First-principles data

Bi4As2S3 (P-3m1) | hybrid DFT (HSE06) | calculated least direct gap 1.09 eV
Ta2NbW3Mo6 (Immm) | DFT (r2SCAN) | interband ε2 (0.5 eV) 37 | interband ε2 (0.75 eV) 34 | interband ε2 (1 eV) 35 | interband ε2 (1.25 eV) 35 | interband ε2 (1.5 eV) 34 | interband ε2 (2 eV) 21